| Crystal | Space group | Method | Bulk modulus B [GPa] |
|---|---|---|---|
| Rb$_2$IBr | No. 123 | GGA-PBE | 10 |
| HgSc2Se4 | Fd-3m | r2SCAN+rVV10 | 66 |
| yttrium scandium boride YSc$_3$B$_8$ | No. 191 | GGA-PBEsol | 192 |
| NaSnN | P63mc | GGA-PBEsol | 58 |